Calculated properties

r2SCAN+rVV10 gives Cu5ThSb3 (space group P21/m) a formation energy per atom of -0.22 eV per atom.